According to r²SCAN+rVV10 with HSE06 band edges, a fluorine-on-selenium substitution in triclinic BaAg₂SnSeS₃ in P1 (in the growth that favours it most) has a formation energy at the VBM for charge state +1 of 1.64 eV and a formation energy at the VBM for charge state -1 of 2.23 eV.
At the r²SCAN with HSE06 band edges level, a missing oxygen atom in quartz-type BAsO₄ (site 6c at 0.13 0.72 0.29, in the growth that favours it most) (remark: further charges may be stable) shows a formation energy at the VBM for charge state +2 of -3.24 eV, a formation energy at the VBM for charge state +1 of -0.77 eV and a formation energy at the VBM for charge state 0 of 1.41 eV.